According to derived from displacements and Berry phases for the dielectric response (r²SCAN), K2O8V3 (space group P4bm) has a mean polar phonon frequency of 66 cm^-1.
At the derived from displacements and Berry phases for the dielectric response (r²SCAN+U) level, La2NiO4 (space group P42/ncm) shows a mean polar phonon frequency of 182 cm^-1.